Computed values

| Formula | Space group | Theory | Result |
|---|---|---|---|
| Co8Se3S13 | R3 | r²SCAN | unit cell volume (hexagonal axes, 72 atoms) 1053 Å³; volume per atom 14.62 Å³ |
| Mg3 S5 Se2 Zn4 | R3m | PET-OMAD-S (machine-learned potential) | volume of the conventional unit cell (hexagonal axes, Z = 3) 902.1 Å³; volume per atom 21.48 Å³ |